Computed values

Compound, Symmetry, Functional, Remark, Result
orthorhombic gold(I) sulfate, No. 70, SevenNet-0+D3(BJ) (machine-learned potential), -, cell volume 930.8 Å³; number of formula units Z 8
rhombohedral Y2In2S, No. 166, HSE06 hybrid DFT, -, "unit-cell volume (hexagonal axes, 15 atoms) 396.5 Å³; volume per atom 26.44 Å³"
rhombohedral Ba2ZnGe, No. 160, r2SCAN+rVV10, -, volume of the conventional unit cell (hexagonal axes) 449.3 Å³; number of atoms in the cell 12
trigonal Ta3Co7NiAl, No. 156, HSEsol, doubtful: the cell isn't fully relaxed, unit cell volume 153.3 Å³; number of atoms in the cell 12
rhombohedral GaInN2, No. 166, PET-OMAD-S+D3(BJ) (machine-learned potential), -, unit-cell volume (hexagonal axes) 129.2 Å³; number of formula units Z 3
orthorhombic Sr2Y2CP2, No. 64, r2SCAN meta-GGA, -, unit cell volume (28 atoms) 703.9 Å³
monoclinic VZnCd2Ga3, No. 12, r2SCAN+SOC, -, conventional cell volume 247.3 Å³; number of atoms in the cell 14
orthorhombic La3Ag3Ga6Al2In, No. 22, r2SCAN meta-GGA, -, cell volume 1254 Å³; number of atoms in the cell 60